Simulation summary

Compound & Space group & Functional & Result \\
\hline
SrYMg$_{2}$ & P4/mmm, no. 123 & r²SCAN & energy above hull (E$_{hull}$) 71 meV/atom; cohesive energy per atom 2.36 eV atom⁻¹; DOS(E$_{F}$) 0.75 per eV per atom; bare electronic specific heat coefficient γ 7.12 mJ/(mol K²); density ρ 2.96 g/cm^3 \\
TbCu4In & F-43m & r²SCAN & energy above hull (E$_{hull}$) 0.0 meV/atom; DOS(E$_{F}$) 0.04 per eV per atom; bare electronic specific heat coefficient γ 0.48 mJ/(mol K²); density ρ 9.48 g/cm^3 \\
Mg$_{2}$Rh$_{5}$AlB$_{2}$ & P4/mbm, no. 127 & r²SCAN & energy above hull (E$_{hull}$) 0.0 meV/atom; cohesive energy per atom 5.42 eV atom⁻¹; DOS(E$_{F}$) 0.25 per eV per atom; bare electronic specific heat coefficient γ 5.9 mJ/(mol K²); density ρ 8.04 g/cm^3 \\
Ti$_{6}$Zn$_{2}$CN & Fm-3m, no. 225 & r²SCAN & energy above hull (E$_{hull}$) 11 meV/atom; cohesive energy per atom 5.12 eV atom⁻¹; DOS(E$_{F}$) 0.64 per eV per atom; bare electronic specific heat coefficient γ 15.2 mJ/(mol K²); density ρ 5.28 g/cm^3 \\
PdIn$_{2}$ & Fm-3m, no. 225 & r²SCAN & energy above hull (E$_{hull}$) 9 meV/atom; cohesive energy per atom 3.45 eV atom⁻¹; DOS(E$_{F}$) 0.37 per eV per atom; bare electronic specific heat coefficient γ 2.58 mJ/(mol K²); density ρ 8.54 g/cm^3 \\
Zr3MnAl3Si2 & P-62m & r²SCAN & energy above hull (E$_{hull}$) 98 meV/atom; cohesive energy per atom 5.10 eV atom⁻¹; DOS(E$_{F}$) 0.70 per eV per atom; bare electronic specific heat coefficient γ 14.85 mJ/(mol K²); density ρ 5.11 g/cm^3 \\
La$_{6}$CoPd$_{2}$ & P2$_{1}$/c, no. 14 & r²SCAN & energy above hull (E$_{hull}$) 38 meV/atom; cohesive energy per atom 4.43 eV atom⁻¹; DOS(E$_{F}$) 1.03 per eV per atom; bare electronic specific heat coefficient γ 21.78 mJ/(mol K²); density ρ 6.69 g/cm^3 \\
Ni$_{3}$(O$_{2}$)$_{4}$ & R-3, no. 148 & r²SCAN & energy above hull (E$_{hull}$) 182 meV/atom; cohesive energy per atom 3.89 eV atom⁻¹; DOS(E$_{F}$) 0.30 per eV per atom; bare electronic specific heat coefficient γ 7.8 mJ/(mol K²); density ρ 5.02 g/cm^3 \\
BaSr$_{9}$Ca$_{2}$ & P4/mmm, no. 123 & r²SCAN & energy above hull (E$_{hull}$) 25 meV/atom; cohesive energy per atom 1.85 eV atom⁻¹; DOS(E$_{F}$) 0.78 per eV per atom; bare electronic specific heat coefficient γ 22.2 mJ/(mol K²); density ρ 2.50 g/cm^3 \\
V$_{3}$Rh$_{3}$Pt$_{2}$ & Pmmm, no. 47 & r²SCAN & energy above hull (E$_{hull}$) 37 meV/atom; cohesive energy per atom 5.73 eV atom⁻¹; DOS(E$_{F}$) 0.79 per eV per atom; bare electronic specific heat coefficient γ 14.88 mJ/(mol K²); density ρ 12.71 g/cm^3; SOC-corrected formation energy -0.513 eV atom⁻¹ \\
La4Bi2N & I4/mmm & r2SCAN+rVV10 & energy above hull (E$_{hull}$) 71 meV/atom; cohesive energy per atom 5.03 eV atom⁻¹; DOS(E$_{F}$) 0.57 per eV per atom; bare electronic specific heat coefficient γ 9.38 mJ/(mol K²); density ρ 7.77 g/cm^3; SOC-corrected formation energy -1.180 eV atom⁻¹ \\
CaCoGa4 & Pmma & r²SCAN & energy above hull (E$_{hull}$) 22 meV/atom; cohesive energy per atom 3.41 eV atom⁻¹; DOS(E$_{F}$) 0.26 per eV per atom; bare electronic specific heat coefficient γ 3.72 mJ/(mol K²); density ρ 6.16 g/cm^3 \\